DFT results

crystal  space group  theory  unsigned on-site spin magnetic moment (Co, w/ SOC) [μB]  total spin magnetic moment with spin-orbit coupling [μB per formula unit]
La8CoPdPt2  P2/m  r2SCAN  0.21  0.64